fluorite-type platinum dialuminide (Fm-3m, No. 225); DFT (PBEsol); unit-cell volume 205.9 Å³; number of formula units Z 4